At the r²SCAN+U level, Cs2UBr6 (space group Fm-3m) shows a N_v at 300 K of 1.5e+20 cm⁻³, a separation of the two highest valence bands in the VBM spin channel of 0.00 eV and an energy distance to the opposite-spin VBM of 0.90 eV.
At the r²SCAN+rVV10 level, monoclinic Tl2InPaCl8 (space group P2/m) shows a N_v at 300 K of 1e+20 cm⁻³ and an E(VB) − E(VB−1) of 0.40 eV.
At the r²SCAN+U level, Ca2La8Cr5Ti5O30 (space group P-1) shows a N_v at 300 K of 2.8e+20 cm⁻³, a separation of the two highest valence bands in the VBM spin channel of 0.01 eV and an energy distance to the opposite-spin VBM of 1.98 eV.
According to r2SCAN, triclinic Na2CuHgF8 (space group P-1) has a N_v at 300 K of 1.4e+21 cm⁻³, a separation of the two highest valence bands in the VBM spin channel of 0.78 eV and an energy distance to the opposite-spin VBM of 0.79 eV.